magnesium gallium selenide (#111) by PET-OMat-S (machine-learned potential) → lowest zone-centre optic mode frequency (negative when imaginary) 78.46 1/cm
KCr$_3$(SO$_4$)$_2$(OH)$_6$ (#166) by r²SCAN+U → density 3.12 g/cm³, decomposition energy (negative if stable) -24 meV per atom
ScPtAu$_2$ (#119) by r2SCAN → principal EFG component V$_{zz}$ at the Sc site -1.10 ×10²¹ V/m², EFG asymmetry parameter η at the Sc site 0.00, absolute value of the nuclear quadrupole coupling constant of scandium 5.85 MHz, highest zero-field quadrupole resonance frequency of the Sc nuclei 1.25 MHz
Ni$_2$Cu$_2$Al$_3$ (#107) by PBEsol+DMFT → maximum PM-phase persistent d-shell moment 0.048 Bohr magnetons, largest equal-time local magnetic moment of any d shell 0.933 Bohr magnetons, quasiparticle mass enhancement 1.118